Calculated properties

- BaCu$_{2}$S$_{3}$SeSn in No. 1: r²SCAN+rVV10 c$_{v}$ at 298 K 0.333 J/g·K
- tribarium diantimonide in No. 164, at 300 K: r²SCAN+rVV10 50% thermal conductivity accumulation frequency at 100 nm grain size 38 cm-1, 90% thermal conductivity accumulation frequency at 100 nm grain size 93 cm-1